DFT results

| crystal | symmetry | theory | remark | result |
|---|---|---|---|---|
| Ni3InGa2 | P6/mmm | r²SCAN | - | volume of the unit cell (Z = 1) 88.62 Å³ |
| Sn2Ge2SeTe3 | I4/mmm | PBEsol | - | volume of the unit cell (16 atoms) 438.3 Å³ |
| CsFePO4 | Pnma | r²SCAN | - | volume of the unit cell (Z = 4) 486.9 Å³ |
| Ta4VB4 | Cmmm | PBE | - | volume of the unit cell 417.2 Å³; number of atoms in the cell 36 |
| PbBr2 | Cmce | r²SCAN+rVV10 | doubtful: a label or description may not fit the structure that was computed | volume of the unit cell 432.5 Å³; number of formula units Z 4 |
| CaBe3Zn | I4mm | r²SCAN | - | volume of the unit cell 146.9 Å³; number of atoms in the cell 10 |
| isokite (CaMg(PO4)F) | - | r²SCAN | - | volume of the unit cell 363.8 Å³; number of atoms in the cell 32; volume per atom 11.37 Å³ |
| B2S2O9 | C2 | r²SCAN+rVV10 | - | volume of the unit cell (26 atoms) 271.7 Å³ |
| beta-GeTe | - | PBEsol | - | volume of the unit cell 205.6 Å³; number of formula units Z 4; volume per atom 25.69 Å³ |
| PbZrF6 | Cmme | r²SCAN | - | volume of the unit cell (Z = 4) 451.5 Å³ |
| SrCa2O3 | P-3m1 | HSE06 | - | volume of the unit cell (Z = 1) 89.76 Å³ |
| wurtzite MgS | - | r²SCAN | - | volume of the unit cell 90.29 Å³; number of atoms in the cell 4 |
| YRh6Si4 | P-6m2 | r²SCAN | - | volume of the unit cell 158.1 Å³; number of atoms in the cell 11 |
| LaAg4In2 | I4/mmm | PET-MAD-S 1.6 (machine-learned potential) | - | volume of the unit cell 298.3 Å³; number of atoms in the cell 14 |
| B20 NiSi | P213 | SevenNet-0 (machine-learned potential) | - | volume of the unit cell (Z = 4) 91.85 Å³ |
| B1 NbC | - | PBE | - | volume of the unit cell (Z = 4) 89.68 Å³ |
| Co3PdTe8 | C2/m | PBEsol | - | volume of the unit cell 532.7 Å³; number of formula units Z 2 |
| TiV2Mn | Immm | MACE-MPA-0 (machine-learned potential) | - | volume of the unit cell (8 atoms) 107.4 Å³ |
| BaMg2P2O8 | P-3 | HSE06 | - | volume of the unit cell 199.1 Å³; number of atoms in the cell 13 |
| Cd2MgSe3 | Imm2 | r²SCAN | - | volume of the unit cell 335.3 Å³; number of atoms in the cell 12 |
| In4NP2As | Cm | HSE06 | - | volume of the unit cell (16 atoms) 373.2 Å³ |
| ordered PtSe0.5Te1.5 | Pm | rev-vdW-DF2 | - | volume of the unit cell 148.3 Å³; number of atoms in the cell 6 |
| CsNaLi4AsP | Pmm2 | r²SCAN | - | volume of the unit cell 187.3 Å³; number of formula units Z 1 |
| La2OS2 | Cmc21 | SevenNet-l3i5 (machine-learned potential) | - | volume of the unit cell (Z = 4) 462.5 Å³; volume per atom 23.13 Å³ |
| PdAlSi | F-43m | r²SCAN | - | volume of the unit cell 193.8 Å³; number of formula units Z 4 |
| MnAl4N5 | I-4 | r²SCAN | - | volume of the unit cell 213.6 Å³; number of formula units Z 2 |
| SnGe3Te4 | Cm | MACE-MPA-0 (machine-learned potential) | - | volume of the unit cell 476.1 Å³; number of formula units Z 2 |
| Sr2CdSb2 | Cmc21 | PET-MAD-S 1.6 (machine-learned potential) | - | volume of the unit cell 674.9 Å³; number of atoms in the cell 20 |
| WIr5Al4 | P4/mmm | r²SCAN | - | volume of the unit cell 136.8 Å³; number of formula units Z 1 |
| CdGa2Cl8 | Pc | r²SCAN+rVV10 | - | volume of the unit cell (22 atoms) 579.9 Å³ |
| YFeO3 | R3c | SevenNet-0 (machine-learned potential) | - | volume of the unit cell (hexagonal axes, 30 atoms) 363.7 Å³ |
| Sr2NiFeO6 | Fm-3m | r²SCAN | - | volume of the unit cell (Z = 4) 438.0 Å³ |